Simulation summary

| formula | space group | theory | result |
|---|---|---|---|
| Ni4SnSi | P-6m2 | DFT-PBE | volume of the unit cell 75.69 Å³; number of formula units Z 1 |
| Ta10MoW | C2/m | DFT-HSE06 | unit cell volume 423.5 Å³; number of formula units Z 2 |
| monoclinic Ge2Si13 | P2_1/m, monoclinic | DFT-HSE06 | unit cell volume (30 atoms) 623.1 Å³; volume per atom 20.77 Å³ |
| trigonal Nb4W5 | P-3m1, trigonal | optB88-vdW | volume of the unit cell (Z = 1) 151.7 Å³ |
| rhombohedral SnGeSeTe | R3m, rhombohedral | DFT-r2SCAN | cell volume V (hexagonal axes) 337.9 Å³; number of formula units Z 3; volume per atom 28.16 Å³ |
| cubic Sr2Ir | Fm-3m, cubic | DFT-HSE06 | cell volume V 379.5 Å³; number of formula units Z 4 |
| orthorhombic Hg3SeTe2 | C222, orthorhombic | DFT-PBEsol | unit cell volume 784.3 Å³; number of atoms in the cell 24; volume per atom 32.68 Å³ |
| orthorhombic FeCoPdNi | Pmmm, orthorhombic | DFT-PBE | unit cell volume 49.37 Å³; number of atoms in the cell 4 |
| rutile HfO2 | P42/mnm | DFT-r2SCAN | unit cell volume (6 atoms) 74.39 Å³ |
| tetragonal WPtCu | I4mm, tetragonal | DFT-r2SCAN | unit-cell volume (Z = 2) 84.65 Å³ |
| monoclinic Ga2TeSe2 | Cc, monoclinic | r²SCAN+rVV10 | unit cell volume (Z = 4) 533.4 Å³ |
| B2 NiGa | Pm-3m | DFT-HSE06 | cell volume (2 atoms) 23.98 Å³; volume per atom 11.99 Å³ |
| hexagonal Au2CuSn | P-6m2, hexagonal | DFT-PBE | unit cell volume 81.77 Å³; number of formula units Z 1; volume per atom 20.44 Å³ |
| monoclinic Mg2Sn3PbAs4 | Pm, monoclinic | DFT-HSE06 | volume of the conventional unit cell (10 atoms) 248.1 Å³; volume per atom 24.81 Å³ |
| cubic NaFe7Co16Sn7P | F-43m, cubic | DFT-r2SCAN | unit cell volume (128 atoms) 1669 Å³; volume per atom 13.04 Å³ |
| OsTe2 | Pa-3 | PET-OMAD-S (machine-learned potential) | unit cell volume (12 atoms) 264.0 Å³ |
| triclinic C26H20N6O12 | P-1, triclinic | r²SCAN+rVV10 | conventional cell volume 611.2 Å³; number of formula units Z 1 |
| trigonal GaB2Sb3 | P3m1, trigonal | rMS-RPBEl | unit cell volume 130.1 Å³; number of atoms in the cell 6; volume per atom 21.68 Å³ |
| rocksalt TlBr | - | DFT-PBE | unit cell volume (8 atoms) 309.9 Å³ |
| tetragonal Sr2Rh4InSn3 | P-4m2, tetragonal | DFT-r2SCAN | cell volume V (Z = 1) 221.7 Å³; volume per atom 22.17 Å³ |
| Y2Fe2Ga | P2/m | r²SCAN+rVV10 | unit cell volume (Z = 1) 95.09 Å³ |
| CaHg5In2 | I4/mmm | DFT-r2SCAN | cell volume V (16 atoms) 401.1 Å³; volume per atom 25.07 Å³ |
| triclinic Ca4H5Si3B5O20 | P1, triclinic | DFT-r2SCAN | cell volume V 345.2 Å³; number of atoms in the cell 37 |
| monoclinic NaPS3 | Pm, monoclinic | r²SCAN+rVV10 | cell volume V (5 atoms) 106.7 Å³ |
| rhombohedral BeMg3S2Se2 | R3m, rhombohedral | DFT-PBEsol | unit cell volume (hexagonal axes, Z = 3) 528.5 Å³ |
| tetragonal CuInSn | I-4m2, tetragonal | DFT-PBEsol | cell volume V (Z = 2) 124.9 Å³ |
| BaFe2CmO5 | P4/mmm | r²SCAN+U | unit cell volume (9 atoms) 119.0 Å³; volume per atom 13.22 Å³ |
| Zr8Si8Sb3AsTe4 | Cmm2 | DFT-r2SCAN | conventional cell volume (Z = 2) 981.1 Å³; volume per atom 20.44 Å³ |
| rhombohedral ScInO3 | R3c, rhombohedral | PET-MAD-S 1.6 (machine-learned potential) | unit cell volume (hexagonal axes, 30 atoms) 366.6 Å³ |
| gamma-TiCu | P4/nmm, tetragonal | EAM (force field) | volume of the conventional unit cell 59.39 Å³; number of formula units Z 2; volume per atom 14.85 Å³ |
| trigonal Sn3S2Te | P-3m1, trigonal | DFT-r2SCAN | unit cell volume (6 atoms) 161.5 Å³ |
| trigonal Se | P3_121, trigonal | PET-OMAD-S+D3(BJ) (machine-learned potential) | cell volume (3 atoms) 67.21 Å³ |